DFT results

| Crystal | Space group | Method | Result |
|---|---|---|---|
| La2PdPtPAsO2 | No. 25 | PBEsol | unit-cell volume (8 atoms) 141.9 Å³ |
| spinel ZnGa2O4 | No. 227 | GFN1-xTB (tight binding) | unit-cell volume (Z = 8) 654.3 Å³ |
| LaSnO (lanthanum tin oxide) | No. 129 | r2SCAN | unit-cell volume (6 atoms) 140.6 Å³ |
| K2Hg3Br8 (potassium mercury bromide) | No. 12 | r2SCAN+rVV10 | unit-cell volume (26 atoms) 899.9 Å³ |